First-principles data

According to r²SCAN, V<sub>6</sub>FeCo [P4/mmm] has an average V Bader charge of 0.42 e, an average Fe Bader charge of -1.18 e and an average Co Bader charge of -1.34 e.

At the r²SCAN level, CaCu<sub>2</sub>SnS<sub>4</sub> [I-42m] shows an average Ca Bader charge of 1.53 e, an average Cu Bader charge of 0.52 e, an average Sn Bader charge of 1.53 e and an average S Bader charge of -1.03 e.

At the r2SCAN+rVV10 level, K<sub>5</sub>NaCl<sub>6</sub> [C2/m] shows an average K Bader charge of 0.84 e, an average Na Bader charge of 0.89 e and an average Cl Bader charge of -0.85 e.

According to r²SCAN, MgZrTi [P4/nmm] has an average Mg Bader charge of 0.53 e and an average Zr Bader charge of -0.66 e.

According to r²SCAN, NbPdPt [Imm2] has an average Nb Bader charge of 1.35 e, an average Pd Bader charge of -0.47 e and an average Pt Bader charge of -0.88 e.

According to r²SCAN, ordered Hf<sub>2</sub>In<sub>0.5</sub>Al<sub>0.5</sub>C [P-6m2] has an average Hf Bader charge of 1.60 e, an average In Bader charge of -0.93 e, an average Al Bader charge of -0.90 e and an average C Bader charge of -2.28 e.

According to r²SCAN, CoAl<sub>5</sub> [I4/mcm] has an average Co Bader charge of -4.52 e and an average Al Bader charge of 0.90 e.

At the r²SCAN level, Ca<sub>3</sub>ScIn<sub>4</sub> [P4/mmm] shows an average Ca Bader charge of 1.30 e, an average Sc Bader charge of 1.36 e and an average In Bader charge of -1.32 e.

At the r2SCAN+rVV10 level, BaSrGa [I4mm] shows an average Ba Bader charge of 0.82 e, an average Sr Bader charge of 1.01 e and an average Ga Bader charge of -1.83 e.

According to r²SCAN, ZnSi<sub>64</sub> [P-43m] has an average Zn Bader charge of 0.18 e and an average Si Bader charge of 0.00 e.

According to r2SCAN+rVV10, KBeGaBr<sub>4</sub> [P2<sub>1</sub>/m] has an average K Bader charge of 0.85 e, an average Be Bader charge of 1.68 e, an average Ga Bader charge of 0.71 e and an average Br Bader charge of -0.81 e.

At the r²SCAN level, LaPd<sub>2</sub>F<sub>8</sub> [C2/m] shows an average La Bader charge of 2.43 e, an average Pd Bader charge of 1.39 e and an average F Bader charge of -0.65 e.

At the r²SCAN level, La<sub>2</sub>IrPdC [P4/mmm] shows an average La Bader charge of 1.60 e, an average Ir Bader charge of -0.66 e, an average Pd Bader charge of -1.22 e and an average C Bader charge of -1.32 e.

At the r²SCAN level, Cu11Sb3 [Amm2] shows an average Cu Bader charge of 0.02 e and an average Sb Bader charge of -0.07 e.

At the r²SCAN level, Mn2Sb3Te [Pm] shows an average Mn Bader charge of 0.69 e, an average Sb Bader charge of -0.27 e and an average Te Bader charge of -0.57 e.

According to r²SCAN, VFeRhGa [F-43m] has an average V Bader charge of 1.08 e, an average Fe Bader charge of -0.09 e, an average Rh Bader charge of -1.14 e and an average Ga Bader charge of 0.15 e.

According to r2SCAN+U+rVV10, Cs<sub>3</sub>InV<sub>2</sub>Cl<sub>9</sub> [C2/m] has an average Cs Bader charge of 0.88 e, an average In Bader charge of 0.87 e, an average V Bader charge of 1.62 e and an average Cl Bader charge of -0.75 e.

At the r²SCAN level, CsUO<sub>2</sub>(SeO<sub>3</sub>)Cl [P2<sub>1</sub>/c] shows an average Cs Bader charge of 0.91 e, an average U Bader charge of 3.03 e, an average Se Bader charge of 2.08 e, an average Cl Bader charge of -0.70 e and an average O Bader charge of -1.07 e.

According to r²SCAN, LaCo<sub>6</sub>Sn<sub>4</sub> [P-6m2] has an average La Bader charge of 1.44 e, an average Co Bader charge of -0.14 e and an average Sn Bader charge of -0.16 e.

According to r2SCAN+rVV10, CdSnSbAs [Cc] has an average Cd Bader charge of 0.45 e, an average Sn Bader charge of 0.61 e, an average Sb Bader charge of -0.37 e and an average As Bader charge of -0.68 e.

At the r2SCAN+rVV10 level, KTlMgBr<sub>6</sub> [P-31c] shows an average K Bader charge of 0.86 e, an average Tl Bader charge of 1.18 e, an average Mg Bader charge of 1.71 e and an average Br Bader charge of -0.62 e.

According to r2SCAN+rVV10, Tl<sub>4</sub>ThTe<sub>4</sub> [C2/m] has an average Tl Bader charge of 0.41 e, an average Th Bader charge of 2.03 e and an average Te Bader charge of -0.92 e.

According to r2SCAN+rVV10, Cs<sub>2</sub>AgAlSb<sub>2</sub> [Ibam] has an average Cs Bader charge of 0.68 e, an average Ag Bader charge of -0.04 e, an average Al Bader charge of 1.65 e and an average Sb Bader charge of -1.48 e.

According to r²SCAN, Sr<sub>3</sub>SiO<sub>5</sub> (tristrontium silicate) [P4/ncc] has an average Sr Bader charge of 1.60 e, an average Si Bader charge of 3.29 e and an average O Bader charge of -1.62 e.